Formula, Symmetry, Functional, Result
BaI2·2H2O, "C2/c, monoclinic", r2SCAN meta-GGA, 1D u_rms(Ba) at 298 K 0.143 Å; 1D u_rms(O) at 298 K 0.154 Å; 1D u_rms(H) at 298 K 0.219 Å; 1D u_rms(I) at 298 K 0.150 Å
BaYPd2P2 (barium yttrium palladium phosphide), "P-3m1, trigonal", r2SCAN meta-GGA, ρ0 × λ (∥ c) 1178 10⁻¹⁶ Ω m²